Simulation summary

TiV2Mo5 (I4/mmm) by DFT-r2SCAN -> energy above hull 45 meV/atom, cohesive energy 5.37 eV/atom, states at Fermi level 0.71 per eV per atom, unenhanced Sommerfeld coefficient 13.36 mJ/(mol K²), density 8.75 g/cm³
CoNi2Cu (P4/mmm) by DFT-r2SCAN -> energy above hull 35 meV/atom, cohesive energy 4.46 eV/atom, states at Fermi level 0.74 per eV per atom, unenhanced Sommerfeld coefficient 7.00 mJ/(mol K²), density 9.25 g/cm³
rhombohedral LaPt4Zn2Al (R-3m) by DFT-r2SCAN -> energy above hull 72 meV/atom, cohesive energy 5.05 eV/atom, states at Fermi level 0.39 per eV per atom, unenhanced Sommerfeld coefficient 7.36 mJ/(mol K²), density 12.78 g/cm³, formation energy with spin-orbit coupling -0.868 eV/atom
PaNpZr2N4 (P2/m) by DFT-r2SCAN -> energy above hull 0.0 meV/atom, cohesive energy 7.00 eV/atom, states at Fermi level 0.43 per eV per atom, unenhanced Sommerfeld coefficient 8.00 mJ/(mol K²), density 10.89 g/cm³, formation energy with spin-orbit coupling -1.836 eV/atom
tetragonal CaY2Ag3 (P4/mmm) by DFT-r2SCAN -> energy above hull 11 meV/atom, cohesive energy 3.46 eV/atom, states at Fermi level 0.61 per eV per atom, unenhanced Sommerfeld coefficient 8.64 mJ/(mol K²), density 6.18 g/cm³
monoclinic BaMn3O6 (C2/m) by r2SCAN+U -> energy above hull 57 meV/atom, states at Fermi level 0.13 per eV per atom, unenhanced Sommerfeld coefficient 3.1 mJ/(mol K²), density 5.64 g/cm³
orthorhombic YSc2Ag2 (Cmcm) by DFT-r2SCAN -> energy above hull 47 meV/atom, cohesive energy 3.78 eV/atom, states at Fermi level 1.02 per eV per atom, unenhanced Sommerfeld coefficient 12.00 mJ/(mol K²), density 5.82 g/cm³
V4CrPt5 (P4/mmm) by DFT-r2SCAN -> energy above hull 35 meV/atom, cohesive energy 5.66 eV/atom, states at Fermi level 0.61 per eV per atom, unenhanced Sommerfeld coefficient 14.4 mJ/(mol K²), density 14.37 g/cm³, formation energy with spin-orbit coupling -0.597 eV/atom
rhombohedral AgInSn2 (R3m) by DFT-r2SCAN -> energy above hull 149 meV/atom, cohesive energy 2.83 eV/atom, states at Fermi level 0.46 per eV per atom, unenhanced Sommerfeld coefficient 4.28 mJ/(mol K²), density 7.32 g/cm³, formation energy with spin-orbit coupling 0.119 eV/atom
rhombohedral Ca4ZnIn2 (R-3m) by DFT-r2SCAN -> energy above hull 79 meV/atom, cohesive energy 2.46 eV/atom, states at Fermi level 0.78 per eV per atom, unenhanced Sommerfeld coefficient 12.88 mJ/(mol K²), density 3.48 g/cm³
YMg4Cu (Cmmm) by DFT-r2SCAN -> energy above hull 0.0 meV/atom, cohesive energy 2.60 eV/atom, states at Fermi level 0.49 per eV per atom, unenhanced Sommerfeld coefficient 6.84 mJ/(mol K²), density 3.14 g/cm³
tetragonal Y4ZrIr5 (P4/mmm) by DFT-r2SCAN -> energy above hull 19 meV/atom, cohesive energy 6.66 eV/atom, states at Fermi level 0.37 per eV per atom, unenhanced Sommerfeld coefficient 8.8 mJ/(mol K²), density 11.96 g/cm³, formation energy with spin-orbit coupling -0.857 eV/atom
W2Ru5ZnB2 (P4/mbm) by DFT-r2SCAN -> energy above hull 0.0 meV/atom, cohesive energy 6.37 eV/atom, states at Fermi level 0.33 per eV per atom, unenhanced Sommerfeld coefficient 7.7 mJ/(mol K²), density 12.91 g/cm³, formation energy with spin-orbit coupling -0.238 eV/atom
tetragonal SrCa2InN (P4/mmm) by r2SCAN+rVV10 -> energy above hull 64 meV/atom, cohesive energy 3.50 eV/atom, states at Fermi level 0.44 per eV per atom, unenhanced Sommerfeld coefficient 5.20 mJ/(mol K²), density 3.87 g/cm³
monoclinic Sr3Pt2Ga4 (C2/m) by DFT-r2SCAN -> energy above hull 38 meV/atom, cohesive energy 3.90 eV/atom, states at Fermi level 0.53 per eV per atom, unenhanced Sommerfeld coefficient 11.25 mJ/(mol K²), density 7.13 g/cm³, formation energy with spin-orbit coupling -0.762 eV/atom
cubic Mg8Ni4B (Fd-3m) by DFT-r2SCAN -> energy above hull 0.0 meV/atom, cohesive energy 3.13 eV/atom, states at Fermi level 0.29 per eV per atom, unenhanced Sommerfeld coefficient 9.0 mJ/(mol K²), density 3.50 g/cm³
orthorhombic NiAuIn2 (Imm2) by DFT-r2SCAN -> energy above hull 88 meV/atom, cohesive energy 3.38 eV/atom, states at Fermi level 0.42 per eV per atom, unenhanced Sommerfeld coefficient 4.00 mJ/(mol K²), density 10.8 g/cm³, formation energy with spin-orbit coupling -0.169 eV/atom
Ta5Se8 (C2/m) by DFT-r2SCAN -> energy above hull 31 meV/atom, cohesive energy 5.47 eV/atom, states at Fermi level 0.22 per eV per atom, unenhanced Sommerfeld coefficient 6.8 mJ/(mol K²), density 9.22 g/cm³, formation energy with spin-orbit coupling -0.856 eV/atom
cubic Cu7P (Fm-3m) by DFT-r2SCAN -> energy above hull 74 meV/atom, cohesive energy 3.80 eV/atom, states at Fermi level 0.26 per eV per atom, unenhanced Sommerfeld coefficient 4.96 mJ/(mol K²), density 8.52 g/cm³
triclinic Rb2TlCu2Cl6 (P-1) by r2SCAN+rVV10 -> energy above hull 46 meV/atom, cohesive energy 3.20 eV/atom, states at Fermi level 0.46 per eV per atom, unenhanced Sommerfeld coefficient 11.9 mJ/(mol K²), density 3.77 g/cm³, formation energy with spin-orbit coupling -1.357 eV/atom
orthorhombic LaPd2Bi (Pmmn) by DFT-r2SCAN -> energy above hull 76 meV/atom, cohesive energy 4.41 eV/atom, states at Fermi level 0.21 per eV per atom, unenhanced Sommerfeld coefficient 2.00 mJ/(mol K²), density 10.12 g/cm³, formation energy with spin-orbit coupling -0.772 eV/atom
trigonal HgMnTiI6 (P312) by r2SCAN+U+rVV10 -> energy above hull 102 meV/atom, states at Fermi level 0.05 per eV per atom, unenhanced Sommerfeld coefficient 0.99 mJ/(mol K²), density 5.71 g/cm³, formation energy with spin-orbit coupling -0.647 eV/atom
orthorhombic Y7AlS5 (Cmcm) by DFT-r2SCAN -> energy above hull 1 meV/atom, cohesive energy 5.47 eV/atom, states at Fermi level 0.54 per eV per atom, unenhanced Sommerfeld coefficient 16.6 mJ/(mol K²), density 4.52 g/cm³
cubic Hf6PtBi (Pm-3) by DFT-r2SCAN -> energy above hull 91 meV/atom, cohesive energy 6.08 eV/atom, states at Fermi level 0.63 per eV per atom, unenhanced Sommerfeld coefficient 11.92 mJ/(mol K²), density 14.7 g/cm³, formation energy with spin-orbit coupling -0.305 eV/atom